Simulation summary

Q: What does r2SCAN meta-GGA give for the CoAl₅Te₃O₁₈ (311̄) surface [C2/m, No. 12] (NSP calculation)?
A: The surface energy γ is 1.6 J/m2.

Q: What does DFT (PBEsol) give for half-Heusler LiAlSn [F4̄3m, No. 216]?
A: The modulus of rigidity (Hill average) is 32.90 GPa, the VRH-averaged elastic modulus E is 80.25 GPa, the C11 is 81.00 GPa, the C12 is 31.02 GPa, the C44 is 39.55 GPa and the Poisson's ratio (Voigt–Reuss–Hill average) is 0.220.